DFT results

When Ta2WMoSe8 (Pmm2, No. 25) is calculated with PBE+D3(BJ), the unit cell volume (12 atoms) is 246.1 Å³.
We ran r2SCAN+D3(BJ) on 2H-SnS2 and found that its volume of the unit cell (3 atoms) is 68.85 Å³.
When UCo4Sn (F-43m, No. 216) is calculated with PET-OMat-S (machine-learned potential), the cell volume is 337.3 Å³ and the number of formula units Z is 4.
When ordered In0.5Al0.5N (P3m1, No. 156) is calculated with GGA-PBEsol, the unit cell volume (12 atoms) is 154.8 Å³ and the volume per atom is 12.90 Å³.
We ran r2SCAN+U on Li2Sr3Fe4O11 (Cmmm) and found that its cell volume is 442.4 Å³, its number of formula units Z is 2 and its volume per atom is 11.06 Å³.
When Sr6Te5Se (C2/m) is calculated with r2SCAN+rVV10, the cell volume V is 861.6 Å³ and the number of formula units Z is 2.
When InGa3AlP5 (R3m, No. 160) is calculated with PET-OMat-S (machine-learned potential), the volume of the conventional unit cell (hexagonal axes) is 658.3 Å³ and the number of formula units Z is 3.
We ran PET-OMat-S (machine-learned potential) on MoCo3Si5 (P3m1) and found that its unit-cell volume (9 atoms) is 120.1 Å³.
We ran LAK on Mg6CdAl (P4/mmm) and found that its unit cell volume is 169.7 Å³ and its number of atoms in the cell is 8.
We ran rev-vdW-DF2 on SbB3N4 (P-6m2, No. 187) and found that its unit cell volume (8 atoms) is 90.53 Å³.
When ordered Cd0.5Zn0.5Te (P3m1, No. 156) is calculated with PET-OMat-S (machine-learned potential), the unit cell volume (12 atoms) is 394.8 Å³ and the volume per atom is 32.90 Å³.
We ran r2SCAN meta-GGA on Ho4NiB14 (P4/mnc, No. 128) and found that its unit-cell volume (Z = 2) is 385.3 Å³.
When RaCuO2 (Cmcm, No. 63) is calculated with r2SCAN meta-GGA, the unit cell volume is 282.6 Å³ and the number of formula units Z is 4.
We ran r2SCAN+rVV10 on Ba4AgBi8 (Pmm2) and found that its volume of the conventional unit cell (13 atoms) is 458.1 Å³.
When Hg2Te2Se3S (Cm, No. 8) is calculated with rVV10, the cell volume is 449.8 Å³, the number of atoms in the cell is 16 and the volume per atom is 28.11 Å³.
When Sc5SeP4 (R-3m) is calculated with HSE06 hybrid DFT, the unit cell volume (hexagonal axes) is 568.9 Å³, the number of formula units Z is 3 and the volume per atom is 18.96 Å³.
When Hf3HgB4Bi (P3m1, No. 156) is calculated with GGA-PBEsol, the unit cell volume is 128.9 Å³, the number of formula units Z is 1 and the volume per atom is 14.32 Å³.
When HfSnO4 (Cmmm, No. 65) is calculated with SevenNet-0 (machine-learned potential), the unit cell volume is 151.8 Å³, the number of formula units Z is 2 and the volume per atom is 12.65 Å³.
When Cu2ZnMn(AsO4)2 (P21/m) is calculated with r2SCAN+U, the unit cell volume is 334.9 Å³ and the number of formula units Z is 2.
We ran vdW-DF2 on Y2SSe2 (R3m, No. 160) and found that its unit cell volume (hexagonal axes, 15 atoms) is 446.5 Å³ and its volume per atom is 29.77 Å³.
When RbAlGe2O6 (P1, No. 1) is calculated with r2SCAN+rVV10, the volume of the conventional unit cell is 322.8 Å³ and the number of atoms in the cell is 20.
We ran r2SCAN+rVV10 on Hg3NI3 (Pm) and found that its unit cell volume (Z = 1) is 213.6 Å³.
When ScZrF7 (P-421m) is calculated with r2SCAN meta-GGA, the volume of the unit cell (Z = 2) is 251.8 Å³.
We ran MACE-MPA-0 (machine-learned potential) on WCrN (P4/nmm) and found that its unit cell volume (6 atoms) is 65.56 Å³.